SrMg8Pd4 (I4/mmm) by r2SCAN meta-GGA => energy above hull 39 meV/atom, cohesive energy 2.92 eV/atom, states at Fermi level 0.40 per eV per atom, unenhanced Sommerfeld coefficient 12.3 mJ/(mol K²), density 4.60 g/cm³
Li2PdGa (F-43m) by r2SCAN meta-GGA => vibrational entropy (50 K) 11.6 J/(mol K), vibrational entropy (100 K) 36.4 J/(mol K), vibrational entropy (200 K) 80.4 J/(mol K), vibrational entropy (298 K) 113.2 J/(mol K), vibrational entropy (600 K) 178.4 J/(mol K), vibrational entropy (1000 K) 228.4 J/(mol K)
C14 CeOs2 (P63/mmc) by PBEsol with spin–orbit coupling => superconducting gap 0.24 meV, gap spread 33 %, London penetration depth 95 nm, coherence length 110 nm, Sommerfeld coefficient with phonon enhancement 13 mJ/(K² mol of formula units), states of both spins at Fermi level 1.17 per eV per atom [experiment: Sommerfeld coefficient 21.99 mJ/(mol K²) (MgZn2 type, normal state, extrapolated from above Tc, specific heat)]
barium arsenate (Ba<sub>3</sub>(AsO<sub>4</sub>)<sub>2</sub>) (R-3m) by r2SCAN meta-GGA => bulk modulus at 0 K 75 GPa, bulk modulus at 300 K 71 GPa, heat capacity at constant pressure at 300 K 261 J/(mol K), specific heat at 300 K 0.378 J/(g K) [experiment: heat capacity 257.21 J/(mol K) (298.15 K)]
Rh<sub>7</sub>Ni<sub>2</sub> (P-31m) by PBEsol+DMFT => electronic heat capacity coefficient γ 53.874 mJ/(mol K²)
CrNiRuGa (F-43m) by r2SCAN meta-GGA => energy above hull 29 meV/atom, cohesive energy 4.52 eV/atom, states at Fermi level 0.46 per eV per atom, unenhanced Sommerfeld coefficient 4.32 mJ/(mol K²), density 9.21 g/cm³
ReNi<sub>5</sub>Al (P4/mmm) by PBEsol+DMFT => electronic heat capacity coefficient γ 22.736 mJ/(mol K²)
Sr<sub>8</sub>Au<sub>2</sub>Sn (C2/m) by r2SCAN meta-GGA => energy above hull 102 meV/atom, cohesive energy 2.65 eV/atom, states at Fermi level 0.50 per eV per atom, unenhanced Sommerfeld coefficient 13.0 mJ/(mol K²), density 4.70 g/cm³, formation energy with spin-orbit coupling -0.438 eV/atom
Mo<sub>2</sub>Rh<sub>9</sub>Cu (P4/mmm) by r2SCAN meta-GGA => energy above hull 18 meV/atom, cohesive energy 5.51 eV/atom, states at Fermi level 0.66 per eV per atom, unenhanced Sommerfeld coefficient 18.5 mJ/(mol K²), density 11.84 g/cm³
PaCoPN (P4/nmm) by r2SCAN meta-GGA => energy above hull 0.0 meV/atom, cohesive energy 6.24 eV/atom, states at Fermi level 0.68 per eV per atom, unenhanced Sommerfeld coefficient 6.44 mJ/(mol K²), density 9.77 g/cm³, formation energy with spin-orbit coupling -1.440 eV/atom
Nb<sub>4</sub>VRu (P4/mmm) by r2SCAN meta-GGA => energy above hull 68 meV/atom, cohesive energy 6.25 eV/atom, states at Fermi level 0.83 per eV per atom, unenhanced Sommerfeld coefficient 11.76 mJ/(mol K²), density 8.79 g/cm³
CoPtZn<sub>2</sub> (Fm-3m), (1 1 0) surface, 8.3-Å-thick slab by PBEsol+DMFT => electronic heat capacity coefficient γ 37.880 mJ/(mol K²)
WRu<sub>2</sub>Co (P4/mmm) by PBEsol+DMFT => electronic heat capacity coefficient γ 10.260 mJ/(mol K²)
diniobium nitride (Nb<sub>2</sub>N) (I4<sub>1</sub>/amd) by PBEsol+DMFT => electronic heat capacity coefficient γ 3.879 mJ/(mol K²)
ZrTiMn<sub>2</sub>Co<sub>2</sub> (Imm2) by PBEsol+DMFT => electronic heat capacity coefficient γ 33.978 mJ/(mol K²)
Au<sub>7</sub>Ge (Fm-3m) by r2SCAN meta-GGA => energy above hull 82 meV/atom, cohesive energy 3.40 eV/atom, states at Fermi level 0.25 per eV per atom, unenhanced Sommerfeld coefficient 4.72 mJ/(mol K²), density 17.07 g/cm³, formation energy with spin-orbit coupling 0.085 eV/atom
CrSbO<sub>5</sub> (C2/c) by r²SCAN+U => isochoric heat capacity (50 K) 18.2 J/(mol K), isochoric heat capacity (100 K) 50.4 J/(mol K), isochoric heat capacity (200 K) 98.0 J/(mol K), isochoric heat capacity (298 K) 125.3 J/(mol K), isochoric heat capacity (600 K) 157.5 J/(mol K), isochoric heat capacity (1000 K) 168.0 J/(mol K)
Sr2PtZn (R3m) by r²SCAN+rVV10 => energy above hull 0.0 meV/atom, cohesive energy 3.53 eV/atom, states at Fermi level 0.52 per eV per atom, unenhanced Sommerfeld coefficient 4.88 mJ/(mol K²), density 5.57 g/cm³, formation energy with spin-orbit coupling -0.587 eV/atom
PaCuPO (P4/nmm) by r2SCAN meta-GGA => energy above hull 0.0 meV/atom, cohesive energy 6.07 eV/atom, states at Fermi level 0.48 per eV per atom, unenhanced Sommerfeld coefficient 4.52 mJ/(mol K²), density 9.58 g/cm³, formation energy with spin-orbit coupling -1.961 eV/atom
NiAuBi (F-43m) by r2SCAN meta-GGA => energy above hull 68 meV/atom, cohesive energy 3.39 eV/atom, states at Fermi level 0.43 per eV per atom, unenhanced Sommerfeld coefficient 3.03 mJ/(mol K²), density 13 g/cm³, formation energy with spin-orbit coupling 0.124 eV/atom
BiFeSbO<sub>6</sub> (P312) by r²SCAN+U => vibrational entropy (50 K) 12.6 J/(mol K), vibrational entropy (100 K) 45.9 J/(mol K), vibrational entropy (200 K) 119.7 J/(mol K), vibrational entropy (298 K) 183.6 J/(mol K), vibrational entropy (600 K) 321.3 J/(mol K), vibrational entropy (1000 K) 431.1 J/(mol K)
AlC (R-3m) by PET-MAD, harmonic, on a structure that the potential relaxed and DFT didn't => ratio of the lowest phonon gap's upper edge to its lower (1 if there is no gap) by a learned potential 1.06, zero-point energy by a learned potential 92.1 meV per atom, vibrational entropy at 298 K by a learned potential 25.2 J/(mol K)
Fe2Rh5Sn (Pbam) by r2SCAN meta-GGA => energy above hull 49 meV/atom, cohesive energy 5.19 eV/atom, states at Fermi level 0.45 per eV per atom, unenhanced Sommerfeld coefficient 8.40 mJ/(mol K²), density 10.78 g/cm³, formation energy with spin-orbit coupling -0.210 eV/atom
Ti3PdC (C2/m) by r2SCAN meta-GGA => energy above hull 58 meV/atom, cohesive energy 5.79 eV/atom, states at Fermi level 0.75 per eV per atom, unenhanced Sommerfeld coefficient 8.90 mJ/(mol K²), density 6.18 g/cm³
Rh<sub>2</sub>AlSi<sub>2</sub> (P-3m1) by r2SCAN meta-GGA => energy above hull 84 meV/atom, cohesive energy 5.49 eV/atom, states at Fermi level 0.25 per eV per atom, unenhanced Sommerfeld coefficient 3.00 mJ/(mol K²), density 6.68 g/cm³
Ba3Ta2VO9 (P-3m1) by r²SCAN+U => vibrational entropy (50 K) 26 J/(mol K), vibrational entropy (100 K) 94 J/(mol K), vibrational entropy (200 K) 232 J/(mol K), vibrational entropy (298 K) 344 J/(mol K), vibrational entropy (600 K) 574 J/(mol K), vibrational entropy (1000 K) 759 J/(mol K)
CoNi3Cu2, (0001) film, about 12 Å thick, with Pt for the outermost Ni by PBEsol+DMFT => electronic heat capacity coefficient γ 74.52 mJ/(mol K²)
YCu4Zn8 (I4/mmm) by first-order quasi-harmonic phonons in HSE06 (with r²SCAN's k-mesh correction) => mean linear thermal expansion at 300 K by HSE06 20.0 10⁻⁶/K, mean Grüneisen parameter at 300 K by HSE06 2.00, thermal pressure coefficient at 300 K by HSE06 5.39 MPa/K, Reuss bulk modulus at 300 K by HSE06 84.6 GPa, heat capacity at constant pressure at 300 K by HSE06 326 J/(mol K), volume at 300 K with vibrations by HSE06 15.17 Å³ per atom
SrNi2Rh (Pmmn) by r2SCAN meta-GGA => energy above hull 54 meV/atom, cohesive energy 4.21 eV/atom, states at Fermi level 0.98 per eV per atom, unenhanced Sommerfeld coefficient 9.28 mJ/(mol K²), density 6.53 g/cm³
SrCa3Pt4 (P4/mmm) by r2SCAN meta-GGA => energy above hull 88 meV/atom, cohesive energy 4.72 eV/atom, states at Fermi level 0.23 per eV per atom, unenhanced Sommerfeld coefficient 4.24 mJ/(mol K²), density 9.43 g/cm³, formation energy with spin-orbit coupling -0.801 eV/atom
RuPt (R-3m), (11-20) surface, 4.1-Å-thick slab by PBEsol+DMFT => electronic heat capacity coefficient γ 13.064 mJ/(mol K²)
VMo<sub>7</sub> (R-3m) by r2SCAN meta-GGA => energy above hull 1 meV/atom, cohesive energy 5.57 eV/atom, states at Fermi level 0.49 per eV per atom, unenhanced Sommerfeld coefficient 9.20 mJ/(mol K²), density 9.79 g/cm³